With r²SCAN+rVV10, we obtain for CoTeO3 in Pnma (remark: not the ground state; doubtful: it includes the strain energy of another functional's geometry) a ΔEf of -1.1 eV atom⁻¹.
Calculations on BaSeSO6 in R3 with HSE06+BSE yield a binding energy Eb of the lowest-energy direct exciton of 2.801 eV, a photon energy of the first optically allowed exciton resonance of 3.641 eV and a refractive index n at 589 nm with electron-hole interaction of 1.662.
With r²SCAN+rVV10 shifted to the HSE06 gap, we obtain for Y2BrCl2 in C2/m a calculated excess of the optical onset over the energy gap of 0.13 eV, a threshold energy for direct absorption of 10 per micrometer of 1.42 eV, a linear absorption coefficient (direct transitions, 589 nm) of 23 per μm and an ideal PCE at 0.5 μm absorber thickness (direct transitions only) of 29.2 %.
With r²SCAN+rVV10, we obtain for a self-localized hole in BaThBr6 in Pmma a self-trapping energy EST of 0.44 eV, an Et − Ev of 1.57 eV, a strain energy of the distorted lattice of 1.13 eV and a migration barrier of 0.14 eV.
Calculations on a defect pair of a Si vacancy defect and C substituting for Si (Vac(Si)–C(Si)) in beta-Si3N4 with r2SCAN (remark: some electrons of C_Si–v_Si(-6) may be the host's own; C_Si–v_Si(-6) may not be converged; C_Si–v_Si can rearrange into a lower defect; v_Si(-4) may not be converged; v_Si can rearrange into a lower defect) yield a binding energy Eb ((C(Si)–Vac(Si))^{-6} formed from C(Si)^{-2} + Vac(Si)^{-4}, energy released on pairing) of -1.17 eV.
With r²SCAN+U, we obtain for Sr2CrAmO6 in P2_1/c a net magnetization of 0.62 T.
Calculations on Ir2P in Fm-3m with r2SCAN yield a ΔEf of -0.5 eV atom⁻¹.
Calculations on CaAu2Si2 in I4/mmm with r2SCAN yield an electronic DOS in a window of about ±0.2 eV centered on the Fermi energy of 0.259 states/eV per atom.
With PBEsol, we obtain for the (110) surface of CrTiZrN3 in I4mm (6.5 Å film) a net magnetization of 0.4 μB/atom.
Calculations on RbAuPSeS2 in C2/m with r²SCAN+SOC yield a hole-band spin splitting of 0.00 meV, a linear spin-splitting coefficient for holes of 0.00 eV Å, a conduction-band spin splitting of 0.00 meV and a conduction band spin splitting parameter αc of 0.00 eV Å.
With r2SCAN, we obtain for Ca3Lu4O9 in R3 a refractive index for light polarized perpendicular to the c axis of 1.922 and a refractive index for light polarized along the c axis of 1.936.
Calculations on BaCuAlSi2 in I-4m2 with r2SCAN yield a theoretical density of 4.75 g cm⁻³.
With r2SCAN, we obtain for SrZn2GaSn in Imm2 (remark: without LO-TO splitting) a highest Γ-point phonon frequency of 221 1/cm.
Calculations on ordered Ge0.5Si0.5Se2 in P2_1 with r²SCAN+rVV10 yield a ΔEf of -0.4 eV atom⁻¹.
With r2SCAN, we obtain for a CoNi2Ga6(10-10) slab in P-3m1 (t_film = 10.4 Å) a surface energy γ of 1.5 J m-2.
Calculations on TiVC2 in R-3m with r2SCAN yield a real permittivity ε′ at 633 nm of 11 and an imaginary part of the dielectric function at 633 nm of 16.
With r2SCAN, we obtain for ScPd9Al2 in P4/mmm a Drude plasma energy ħΩ_p of 4.18 eV, a square root of the mean-square Fermi velocity of 3.90 ×10⁵ m/s, a ρ0 × λ of 12.9 ×10⁻¹⁶ Ω m², a smallest principal plasma frequency of 3.36 eV, a largest principal value of ωp of 4.54 eV and a ρλ product along the best axis of 11.5 ×10⁻¹⁶ Ω m².
With r2SCAN, we obtain for LaCo2B6 in Immm a ħω_p (intraband, unscreened) of 2.82 eV, a lowest principal unscreened plasma frequency of 1.71 eV, an energy of the lowest plasmon mode of 17.82 eV, a solar absorptance of an opaque sample of 50 %, a visible light transmittance of a 10 nm film of 31 % and a width of the energy range where the principal components of Re ε differ in sign of 0.00 eV.
With HSE06, we obtain for ordered Zr0.5Ti0.5TaSi in P4mm a lowest optical phonon frequency at Γ (imaginary shown as negative) of 131.9 1/cm.
Calculations on TiVGe in I4/mmm with PET-OMat-S (machine-learned potential) yield a G_VRH of 57.20 GPa, a Hill-averaged Young's modulus of 152.0 GPa, a second-order elastic constant C11 of 175.6 GPa, a second-order elastic constant C12 of 149.4 GPa, a second-order elastic constant C13 of 103.4 GPa and a second-order elastic constant C33 of 274.9 GPa.
With r²SCAN+rVV10, we obtain for C20H20MnN6O10 in P-1 a Curie–Weiss θ of 0.29 K.
With r²SCAN+rVV10, we obtain for Tl2CaO2 in R-3m (calculated at 300 K) a median vg (heat carriers, highest-κ direction) of 1.6 km/s and a median lifetime of heat-carrying phonons along the direction of highest thermal conductivity of 7.3 ps.
With r²SCAN+rVV10, we obtain for Ca2Y4Ag3 in Amm2 (remark: doubtful: it includes the strain energy of another functional's geometry) a formation energy referenced to the P-62m phases of Ca2Ag and Y2Ag of 60.87 meV per atom.
With r2SCAN, we obtain for Sr2Ir2Al in Immm a mean net atomic charge of Sr from Bader analysis of 1.29 e, a mean net atomic charge of Ir from Bader analysis of -2.04 e and a mean net atomic charge of Al from Bader analysis of 1.51 e.